First-principles data

| compound | space group | system | functional | remark | result |
|---|---|---|---|---|---|
| Y6ZnGeN8 | P-42m | - | DFT-HSE06 | - | calculated direct band gap 1.480 eV |
| ZrPd6Al | P4/mmm | - | DFT-r2SCAN | - | shortest Pd–Al bond length 2.73 Å; distance between nearest palladium atoms 2.73 Å; shortest Zr–Pd bond length 2.80 Å |
| BiTcO5 | P-1 | - | rev-vdW-DF2 | - | ΔHf -1.5 eV/atom |
| CaCoSn | P4/nmm | - | r2SCAN+rVV10 | - | ΔHf -0.3 eV/atom |
| Pd8CuIn2 | C2/m | - | SevenNet-l3i5 (machine-learned potential) | - | lowest zone-centre optic mode frequency (negative when imaginary) 56.55 1/cm |
| Ti2Pd2InBi(101) surface | I-42d | terminated by a half-occupied layer of Pd, with TiBi, Pd and TiIn beneath | DFT-r2SCAN | - | outward displacement of the outermost Pd atoms relative to the slab centre -0.27 Å |
| NbCoGe | Pnma | - | DFT-r2SCAN | - | rms vibrational amplitude of niobium along a single axis at T = 0 K 0.034 Å; rms vibrational amplitude of cobalt along a single axis at T = 0 K 0.038 Å; rms vibrational amplitude of germanium along a single axis at T = 0 K 0.035 Å |
| K4ZnBi2 | R-3m | temperature: 600, bands: hse06, carriers: holes, doping: 19 | r2SCAN's bands fitted to HSE06's (with spin-orbit coupling) | - | SOC-included HSE06 gap of the input bands 0.64 eV |
| Ag2SiSe3 | Cmc2_1 | - | r2SCAN + spin-orbit coupling | The undoped crystal's own electrons and holes change the coefficient by 10 μV/K or more up to 10¹⁸ per cm³ at 900 K, and the second set's often at heavier doping and lower temperature too. Those values hang on the gap, and on giving electrons and holes the same relaxation time. r2SCAN usually makes a gap too narrow. HSE06 gives these bands a gap of 1.47 eV | Seebeck coefficient S of the undoped material at 600 K -524 μV K⁻¹; Seebeck coefficient S of the undoped material at 900 K -354 μV K⁻¹ |
| YCo2GeSi | I4mm | - | DFT-r2SCAN | - | plasma energy ħω_p 3.97 eV; vF,rms 4.55 ×10⁵ m/s; resistivity–mean free path product (ρλ) 15.2 ×10⁻¹⁶ Ω m²; smallest intraband plasma frequency 3.32 eV; maximum Drude plasma frequency 5.03 eV; ρλ product along the best axis 10.7 ×10⁻¹⁶ Ω m² |
| PbHg3Te4 | P-43m | - | DFT-PBEsol | - | lowest zone-centre optic mode frequency (negative when imaginary) 12.85 1/cm |
| FeC6H2O4N2·2H2O(110) surface | P-1 | terminated by 2 H, with O and FeC6H2O4N2 beneath | r2SCAN+rVV10 | - | mean of the two principal surface stresses (tension positive) 0.2 N/m |